copper indium telluride CuIn<sub>2</sub>Te<sub>4</sub> [P-42m] / PBEsol / cell volume (7 atoms) 221.1 Å³ / volume per atom 31.59 Å³
C<sub>5</sub>H<sub>5</sub>Cl<sub>3</sub>Ti [P2<sub>1</sub>/m] / PET-OMat-S+D3(BJ) (machine-learned potential) / volume of the conventional unit cell (Z = 2) 394.5 Å³
intermetallic PdNi<sub>6</sub>AuIn<sub>4</sub> [Pmm2] / r2SCAN / volume of the unit cell (12 atoms) 196.3 Å³
indium gallium telluride InGa<sub>2</sub>Te<sub>3</sub> [C2/m] / r2SCAN / unit cell volume (Z = 4) 817.2 Å³
intermetallic Ti<sub>4</sub>MoNi [P4/mmm] / SOGGA / cell volume (6 atoms) 88.74 Å³
intermetallic LaLu<sub>2</sub>Bi<sub>3</sub> [P6<sub>3</sub>/mcm] / r2SCAN / volume of the conventional unit cell (Z = 2) 395.6 Å³
sodium rhenium hydride Na<sub>3</sub>ReH<sub>6</sub> [Fm-3m] / PBEsol / volume of the unit cell (Z = 4) 462.6 Å³
lanthanum thorium beryllium silicide La<sub>2</sub>ThBe<sub>3</sub>Si<sub>3</sub> [P6<sub>3</sub>/mcm] / PBEsol / volume of the conventional unit cell (18 atoms) 347.6 Å³
Si<sub>3</sub>Ge<sub>2</sub>Sn [I-4m2] / PBEsol / unit cell volume (12 atoms) 275.6 Å³ / volume per atom 22.97 Å³
magnesium zinc lead arsenide MgZnPb<sub>2</sub>As<sub>4</sub> [I-4] / r2SCAN+rVV10 / cell volume (16 atoms) 440.6 Å³
Ag<sub>2</sub>BiGeO<sub>5</sub> [P-3] / r2SCAN+rVV10 / conventional cell volume 750.6 Å³ / number of atoms in the cell 54
CsCl-type indium monophosphide / PET-MAD-S 1.6 (machine-learned potential) / unit-cell volume 39.55 Å³ / number of atoms in the cell 2